Simulation summary

Formula; Symmetry; Functional; Result
MnSn4; I4/mmm; DFT-r2SCAN; "energy above hull 70 meV/atom; cohesive energy 3.21 eV/atom; states at Fermi level 0.40 per eV per atom; unenhanced Sommerfeld coefficient 4.75 mJ/(mol K²); density 6.87 g/cm³; formation energy with spin-orbit coupling 0.051 eV/atom"
Ba12Pd6Sb; Im-3; DFT-r2SCAN; "energy above hull 47 meV/atom; cohesive energy 3.26 eV/atom; states at Fermi level 0.62 per eV per atom; unenhanced Sommerfeld coefficient 27.7 mJ/(mol K²); density 5.43 g/cm³; formation energy with spin-orbit coupling -0.539 eV/atom"
HfVSi; Pnma; DFT-r2SCAN; "energy above hull 22 meV/atom; cohesive energy 6.00 eV/atom; states at Fermi level 0.58 per eV per atom; unenhanced Sommerfeld coefficient 4.11 mJ/(mol K²); density 9.01 g/cm³; formation energy with spin-orbit coupling -0.763 eV/atom"
ScTiN2; R-3m; DFT-r2SCAN; "energy above hull 0.0 meV/atom; cohesive energy 6.64 eV/atom; states at Fermi level 0.32 per eV per atom; unenhanced Sommerfeld coefficient 3.08 mJ/(mol K²); density 4.87 g/cm³"